Within r2SCAN, ZnO$_2$ (zinc peroxide) in Pnnm is found to have a unit cell volume (Z = 2) of 58.80 Å³ and a volume per atom of 9.800 Å³. Al3 B1 Sb4 in Pmm2 was studied in PET-OMAD-S (machine-learned potential), where its conventional cell volume (8 atoms) equals 206.8 Å³ and its volume per atom equals 25.85 Å³. Within PBEsol, Ca1 Cd1 Fe5 Zn5 in P3m1 is found to have a unit cell volume of 178.2 Å³ and a number of atoms in the cell of 12. Within r2SCANh, Nb1 Nd1 O6 Ti1 in Pna2$_1$ is found to have a volume of the unit cell (Z = 4) of 438.8 Å³. Within r2SCAN, Au1 Na2 Sb1 in Cmcm is found to have a volume of the conventional unit cell of 411.4 Å³ and a number of atoms in the cell of 16. Within PBEsol, ScPbS2 in P4/mmm is found to have a volume of the unit cell of 86.49 Å³, a number of formula units Z of 1 and a volume per atom of 21.62 Å³. Within r2SCAN+D4, Al1 Bi2 Br1 Se4 in C2/m is found to have a unit cell volume (Z = 2) of 422.1 Å³ and a volume per atom of 26.38 Å³. Within PBEsol, ZnCdSSe in Cm is found to have a unit cell volume of 375.4 Å³ and a number of formula units Z of 4. Within MACE-MPA-0 (machine-learned potential), Cu4 Hf1 Zr1 in F$\bar{4}$3m is found to have a unit-cell volume of 361.5 Å³ and a number of formula units Z of 4. Within PBE+D3, spinel-type potassium tetracyanocadmate is found to have a unit cell volume of 2137 Å³, a number of formula units Z of 8 and a volume per atom of 24.28 Å³. Cu1 Ga1 O6 W2 in R3 was studied in HSE06, where its volume of the conventional unit cell (hexagonal axes, Z = 3) equals 315.0 Å³. ZnIn2 in Fm-3m was studied in r2SCAN, where its unit cell volume (Z = 4) equals 279.8 Å³ and its volume per atom equals 23.32 Å³. WMoN in P4/nmm was studied in HSE06, where its unit cell volume (Z = 2) equals 70.53 Å³. Al1 Pd3 Sr3 in C2/m was studied in r2SCAN, where its volume of the unit cell (Z = 4) equals 721.6 Å³. CuGaAl in P4/nmm was studied in r2SCAN+D3(BJ), where its unit cell volume equals 92.57 Å³ and its number of formula units Z equals 2. Within r2SCAN, PbGeSi2O8 in C2/m is found to have a volume of the unit cell (24 atoms) of 229.7 Å³. Within r2SCAN+D4, Ce1 O6 Th2 in Immm is found to have a volume of the unit cell (Z = 2) of 254.8 Å³. Li1 Os1 Pb1 V1 in F$\bar{4}$3m was studied in PBEsol, where its unit cell volume equals 244.8 Å³, its number of formula units Z equals 4 and its volume per atom equals 15.30 Å³. Within PBEsol, Zr2Ag2Si3Ge in P-4m2 is found to have a unit-cell volume of 134.5 Å³, a number of atoms in the cell of 8 and a volume per atom of 16.81 Å³. rock-salt cadmium(II) oxide was studied in r2SCAN+rVV10, where its unit cell volume equals 103.0 Å³, its number of atoms in the cell equals 8 and its volume per atom equals 12.87 Å³. Within r2SCAN, Mg2 O6 Sb1 Sc1 in R3 is found to have a unit cell volume (hexagonal axes) of 329.1 Å³ and a number of atoms in the cell of 30. Al12 Ga1 Mg16 in I$\bar{4}$3m was studied in r2SCAN, where its unit cell volume (58 atoms) equals 1143 Å³. Cu3 O4 Rb1 in Cmmm was studied in r2SCAN+rVV10, where its volume of the conventional unit cell (16 atoms) equals 250.2 Å³ and its volume per atom equals 15.64 Å³. Cu1 Hf1 Mo1 Ti1 in P4mm was studied in PBEsol, where its volume of the unit cell (4 atoms) equals 63.70 Å³ and its volume per atom equals 15.92 Å³.